First-principles data

Within GGA-PBEsol, Co₇Ir (Fm3̄m, No. 225) is found to have an electronic mean free path λ at room temperature weighted by contribution to the current of 6.7 nm and a spin polarisation of the current towards the majority spin of 44 %.
Within GGA-PBEsol, GdScGe (I4/mmm) is found to have an electronic mean free path λ at room temperature weighted by contribution to the current of 3.4 nm.